compound & space group & functional & remark & result \\
\hline
ordered Ge₀.₅Si₀.₅C & R3m & PET-OMAD-S (machine-learned potential) & - & cell volume (hexagonal axes, 12 atoms) 137.9 Å³ \\
Dion–Jacobson layered perovskite RbCa₂Nb₃O₁₀ & - & r2SCAN meta-GGA & - & cell volume 229.8 Å³; number of formula units Z 1 \\
Cu₂BeGeS₄ & Pmn2₁ & HSE06 hybrid DFT & - & cell volume 277.9 Å³; number of atoms in the cell 16; volume per atom 17.37 Å³ \\
CoAuAl₂ & Fm3̄m & DFT (PBE) & - & cell volume 225.3 Å³; number of atoms in the cell 16 \\
CuPtMn₂ & F4̄3m & MACE-MPA-0 (machine-learned potential) & not the ground state & cell volume (Z = 4) 220.0 Å³ \\
Ba₁₆MnSc₇Mo₈O₄₈ & Fm3̄m & r2SCAN+U & - & cell volume 4410 Å³; number of formula units Z 4 \\
Mg₂Zn₄Se₄TeS & Cm & PET-OMat-S (machine-learned potential) & - & cell volume 602.0 Å³; number of formula units Z 2 \\
CaB₄O₇ & Pmn2₁ & r2SCAN meta-GGA & - & cell volume 193.7 Å³; number of atoms in the cell 24 \\
Y₃FeIn & Pm3̄m & r2SCAN meta-GGA & - & cell volume (5 atoms) 134.4 Å³ \\
LuMn₂Fe₂Ge₂ & P2₁2₁2 & DFT (PBE) & - & cell volume (14 atoms) 201.3 Å³ \\
CrSbF₆ & R3̄ & PBEsol0 & - & cell volume (hexagonal axes, Z = 3) 372.2 Å³; volume per atom 15.51 Å³ \\
Sc₂MnRu₂Sn & C2/m & PET-OMat-S (machine-learned potential) & - & cell volume 201.5 Å³; number of formula units Z 2 \\
CaYO2(O2) & Cm & r2SCAN meta-GGA & - & cell volume (Z = 2) 166.9 Å³; volume per atom 13.91 Å³ \\
PdNiGeSi & Pmc2₁ & AM05 & - & cell volume 110.0 Å³; number of formula units Z 2; volume per atom 13.75 Å³ \\
3R-NbS₂ & R3m & rev-vdW-DF2 & - & cell volume (hexagonal axes, Z = 3) 172.6 Å³ \\
NaAlS₂ & P4₃2₁2 & r2SCAN meta-GGA & - & cell volume (Z = 4) 355.8 Å³ \\
Sr₂Nb₂O₇ & Ima2 & r2SCAN meta-GGA & - & cell volume 611.2 Å³; number of atoms in the cell 44 \\
wurtzite HgSe & P6₃mc & PET-MAD-S 1.6 (machine-learned potential) & - & cell volume 119.2 Å³; number of atoms in the cell 4 \\
W₅SiB₂ & I4/mcm & r2SCAN meta-GGA & - & cell volume 403.2 Å³; number of atoms in the cell 32; volume per atom 12.60 Å³ \\
L12 ZrAl₃ & - & DFT (PBE) & - & cell volume 69.16 Å³; number of formula units Z 1 \\
InGaB₂N₄ & Amm2 & MACE-MPA-0 (machine-learned potential) & - & cell volume 150.5 Å³; number of atoms in the cell 16; volume per atom 9.406 Å³ \\
Zr₃O₃N₂ & Cmcm & HSE06 hybrid DFT & - & cell volume (32 atoms) 454.1 Å³; volume per atom 14.19 Å³ \\
TaNbInC & P-6m2 & DFT (PBEsol) & - & cell volume (8 atoms) 123.1 Å³ \\
W₄Mo₃ & R3̄m & HSE06 hybrid DFT & - & cell volume (hexagonal axes, Z = 3) 328.8 Å³ \\